{"compound": "cubic LaZn(111) on top of TiSi2(001) (Fddd)", "method": "r2SCAN+rVV10", "work of separation [J/m²]": 2.36, "shortest distance across [Å]": 2.40, "contact potential [eV]": -0.290}
{"compound": "orthorhombic NiO4F2", "space_group": "No. 29", "method": "r2SCAN+rVV10 shifted to the HSE06 gap", "refractive index at 589 nm (along a)": 1.93, "refractive index at 589 nm (along b)": 1.66, "refractive index at 589 nm (along c)": 1.89}
{"compound": "orthorhombic cobalt(III) oxyhydroxide", "space_group": "No. 62", "method": "HSE06 hybrid DFT", "calculated band gap [eV]": 4.0}
{"compound": "2H-MoS2", "space_group": "P63/mmc", "system": "Pd on Mo's site, in the growth that favours it most", "method": "r2SCAN+rVV10 with HSE06 band edges", "formation energy with Fermi level at valence band top (charge +1) [eV]": 3.13, "formation energy with Fermi level at valence band top (charge 0) [eV]": 3.24, "formation energy with Fermi level at valence band top (charge -1) [eV]": 3.91, "formation energy with Fermi level at valence band top (charge -2) [eV]": 5.23, "formation energy with Fermi level at valence band top (charge -3) [eV]": 7.20}